Computed values

monoclinic Ru5Si3 [Cm]
functional: r²SCAN
ω_p: 2.43 eV
square root of the mean-square Fermi velocity: 2.27 ×10⁵ m/s
figure of merit ρ_0λ: 20.8 ×10⁻¹⁶ Ω m²
ω_p,min: 2.07 eV
ω_p,max: 2.94 eV
resistivity–mean free path product along the best axis: 15.9 ×10⁻¹⁶ Ω m²